SnGeF4 [C222_1] was studied in PBEsol, where its unit-cell volume equals 400.5 Å³ and its number of formula units Z equals 4.
FeCo2 [Cmcm] was studied in EAM (force field), where its unit cell volume equals 134.5 Å³ and its number of atoms in the cell equals 12.
Within r2SCAN, Lu3Te2SeH3 [R32] is found to have a cell volume (hexagonal axes, 27 atoms) of 472.7 Å³.
Within vdW-DF-C09, RbNbO3 [Pm-3m] is found to have a volume of the unit cell of 65.49 Å³ and a number of atoms in the cell of 5.